First-principles data

r2SCAN+rVV10 gives triclinic C<sub>12</sub>H<sub>13</sub>CuN<sub>3</sub>O<sub>8</sub> [P-1] a net magnetic moment of 0.00 μB/formula unit.

r2SCAN predicts that ScNbN2 [I41/amd] has a net magnetisation per formula unit of 0.00 Bohr magnetons.

r2SCAN+rVV10 gives Cs4Zr9N12 [P-3m1] (remark: the magnetic order is undecided) a net moment of 0.28 μB/formula unit.

r2SCAN predicts that tetragonal KBa<sub>2</sub>HfTaO<sub>7</sub> [P4/mmm] has a magnetic moment of 0.00 μB per formula unit.

r2SCAN predicts that rhombohedral K<sub>4</sub>ZnP<sub>2</sub> [R-3m] has a magnetic moment of 0.00 μB per formula unit.

r2SCAN gives hexagonal LaSiAsO<sub>6</sub> [P-6c2] a magnetic moment of 0.00 μB per formula unit.

rev-vdW-DF2 gives Ti2Cl [P-3m1] a net magnetic moment of 0.00 μB/formula unit.

r2SCAN predicts that tetragonal ZrPd<sub>2</sub> [I4/mmm] has a total spin moment of 0.00 μB/formula unit.

r2SCANh gives tetragonal Be<sub>16</sub>Ge<sub>15</sub>CAs<sub>32</sub> [P-4] a net magnetisation per formula unit of 0.00 Bohr magnetons.

r2SCANh gives monoclinic Ti<sub>12</sub>Sn<sub>3</sub>O<sub>28</sub>(CO<sub>4</sub>) [C2] a magnetic moment per formula unit of 0.00 μB.

r2SCAN predicts that hexagonal YCoAl [P-62m] has a magnetic moment of 0.00 μB per formula unit.

r2SCAN predicts that cubic Laves phase EuAl<sub>2</sub> has a net magnetisation per formula unit of 0.00 Bohr magnetons.

r2SCAN+rVV10 predicts that orthorhombic TlCuZrSe<sub>3</sub> [Cmcm] has a total magnetic moment per formula unit of 0.00 μB.

PBE gives cubic Ti<sub>4</sub>Nb<sub>3</sub>Ga [Im-3m] a magnetic moment of 0.00 μB per formula unit.

r2SCAN predicts that orthorhombic BaCaLa<sub>6</sub>Cu<sub>4</sub>N<sub>8</sub> [Amm2] has a total magnetic moment of 0.00 μB/formula unit.

r2SCAN gives orthorhombic NaNi<sub>3</sub>F<sub>7</sub> [Imma] a total magnetic moment of 0.00 μB per formula unit.